Computed values

1. monoclinic Cd2HgSTe2 (#8): r²SCAN mean distance between the Hg site and its first-shell neighbors 2.588 Å